First-principles data

* Co(0001)/1L-MoSe2 junction: r²SCAN+rVV10 unrelaxed work of separation 1.182 J/m², spacing 2.375 Å, work function of the contact 5.002 eV, change of vacuum level on adding the sheet -0.545 eV
* Rh(100)/1L-TiS3 junction: r²SCAN+rVV10 (remark: the sheet didn't stay whole) unrelaxed work of separation 3.46 J/m², spacing 1.91 Å, work function of the contact 5.21 eV, change of vacuum level on adding the sheet -0.210 eV
* Y(0001)/1L-MoS2 junction: r²SCAN+rVV10 unrelaxed work of separation 1.95 J/m², spacing 2.30 Å, work function of the contact 3.35 eV, change of vacuum level on adding the sheet 1.38 eV
* graphite/1L-PtS2 junction: r²SCAN+rVV10 unrelaxed work of separation 0.306 J/m², spacing 3.384 Å, work function of the contact 4.312 eV, change of vacuum level on adding the sheet 0.459 eV
* TiC(100)/1L-ZrSe3 junction: r²SCAN+rVV10 unrelaxed work of separation 0.571 J/m², spacing 3.14 Å, work function of the contact 4.60 eV, change of vacuum level on adding the sheet 0.608 eV
* HfN(100)/1L-WSSe (Se side down) junction: r²SCAN+rVV10 unrelaxed work of separation 0.989 J/m², spacing 2.974 Å, work function of the contact 2.236 eV, change of vacuum level on adding the sheet 2.139 eV
* Pt(100)/1L-MoSe2 junction: r²SCAN+rVV10 unrelaxed work of separation 1.470 J/m², spacing 2.384 Å, work function of the contact 5.787 eV, change of vacuum level on adding the sheet -1.052 eV
* monolayer PtSe2 on Mg(10-10): r²SCAN+rVV10 unrelaxed work of separation 0.856 J/m², spacing 2.02 Å, work function of the contact 3.79 eV
* monolayer MoS2 on Al(110): r²SCAN+rVV10 unrelaxed work of separation 0.736 J/m², spacing 2.41 Å, work function of the contact 4.02 eV, change of vacuum level on adding the sheet 0.528 eV
* Co(10-10)/1L-GeS junction: r²SCAN+rVV10 (remark: the sheet didn't stay whole) unrelaxed work of separation 2.78 J/m², spacing 1.61 Å, work function of the contact 4.86 eV, change of vacuum level on adding the sheet -0.722 eV
* monolayer PtSe2 on Co(0001): r²SCAN+rVV10 unrelaxed work of separation 1.50 J/m², spacing 2.22 Å, work function of the contact 5.10 eV, change of vacuum level on adding the sheet -0.113 eV
* As(0001)/1L-ZrS2 junction: r²SCAN+rVV10 unrelaxed work of separation 0.387 J/m², spacing 2.801 Å, work function of the contact 4.292 eV, change of vacuum level on adding the sheet 1.000 eV
* 1T-TaSe2/1L-HfS2 junction: r²SCAN+rVV10 unrelaxed work of separation 0.252 J/m², spacing 3.35 Å, work function of the contact 4.84 eV
* monolayer MoTe2 on TiN(100): r²SCAN+rVV10 unrelaxed work of separation 0.812 J/m², spacing 3.04 Å, work function of the contact 2.856 eV, change of vacuum level on adding the sheet 1.017 eV
* monolayer WS2 on Ag(110): r²SCAN+rVV10 unrelaxed work of separation 0.698 J/m², spacing 2.526 Å, work function of the contact 4.124 eV
* TaS2/1L-GeSe junction: r²SCAN+rVV10 unrelaxed work of separation 0.410 J/m², spacing 3.094 Å, work function of the contact 6.071 eV, change of vacuum level on adding the sheet -0.875 eV
* Rh(111)/1L-h-BN junction: r²SCAN+rVV10 unrelaxed work of separation 0.497 J/m², spacing 3.221 Å, work function of the contact 5.252 eV, change of vacuum level on adding the sheet -0.996 eV
* Rh(110)/1L-WS2 junction: r²SCAN+rVV10 unrelaxed work of separation 1.806 J/m², spacing 2.152 Å, work function of the contact 4.475 eV
* monolayer SnS2 on Ta2Se: r²SCAN+rVV10 unrelaxed work of separation 0.361 J/m², spacing 3.197 Å, work function of the contact 3.766 eV, change of vacuum level on adding the sheet 1.382 eV